Crystal; Space group; Method; Result
rhombohedral MgSr₃Zn₈; R3m; r²SCAN; "Vzz at the Mg nucleus -0.17 ×10²¹ V/m²; EFG asymmetry (Mg) 0.00; magnitude of the Mg quadrupole coupling constant 0.802 MHz; highest pure quadrupole resonance frequency of magnesium 0.241 MHz"
tetragonal Al₈Au₄SiY; I4/mmm; r²SCAN; "Vzz at the Y nucleus 5.22 ×10²¹ V/m²; EFG asymmetry (Y) 0.00; Vzz at the Si nucleus -1.29 ×10²¹ V/m²; EFG asymmetry (Si) 0.00"
NaLa5Se8; I-4; r2SCAN+rVV10; "Vzz at the Na nucleus 0.55 ×10²¹ V/m²; EFG asymmetry (Na) 0.00; magnitude of the Na quadrupole coupling constant 1.40 MHz; highest pure quadrupole resonance frequency of sodium 0.698 MHz"
monoclinic Ge₄La₃Mg₂; C2/m; r²SCAN; "Vzz at the Mg nucleus 0.74 ×10²¹ V/m²; EFG asymmetry (Mg) 0.97; magnitude of the Mg quadrupole coupling constant 3.56 MHz; highest pure quadrupole resonance frequency of magnesium 0.947 MHz"
cubic F₆InMg; Fm3̄m; r²SCAN; "Vzz at the Mg nucleus 0.00 ×10²¹ V/m²; Vzz at the In nucleus 0.00 ×10²¹ V/m²; Vzz at the F nucleus 5.66 ×10²¹ V/m²; EFG asymmetry (F) 0.00"
orthorhombic AsCa₂N₃; Cmce; r²SCAN; "Vzz at the As nucleus -9.59 ×10²¹ V/m²; EFG asymmetry (As) 0.77; magnitude of the As quadrupole coupling constant 72.1 MHz; highest pure quadrupole resonance frequency of arsenic 39.4 MHz"